Calculated properties

According to DFT-PBEsol, C2Sc3Tl2V3 (P-4m2) (remark: another spin order may be lower) has a magnetic moment of 2.78 μB/formula unit.